First-principles data

When magnesium gallium tin arsenide (MgGa$_2$SnAs$_4$) (space group I$\bar{4}$, No. 82) is calculated with r2SCAN+rVV10, the surface energy weighted by Wulff facet area fractions is 0.83 J/m², the percentage of total facet area from the dominant form in the equilibrium morphology is 58 %, the degree of flatness of the equilibrium particle shape is 1, the elongation of the Wulff shape is 1, the sphericity of the equilibrium crystal shape is 0.94 and the 5 nm particle formation energy is -0.238 eV per atom.
We ran r²SCAN on the Fe-Zn compound Fe$_2$Zn$_5$ (space group R$\bar{3}$m, No. 166) and found that its surface energy weighted by Wulff facet area fractions is 0.53 J/m², its percentage of total facet area from the dominant form in the equilibrium morphology is 61 %, its degree of flatness of the equilibrium particle shape is 3.086, its elongation of the Wulff shape is 1, its sphericity of the equilibrium crystal shape is 0.72 and its 5 nm particle formation energy is 0.140 eV per atom.